DFT results

* Ti3O5 (space group C2/m), at 300 K: r²SCAN+U median velocity of phonons carrying heat along the worst-conducting direction 2.8 km/s, median lifetime of the phonons responsible for heat conduction along the hardest heat-flow direction 9.8 ps
* NbNiCd (space group F-43m): DFT (PBEsol) minimum optical phonon frequency ω_min at the Γ point (imaginary modes negative) 183.2 cm^-1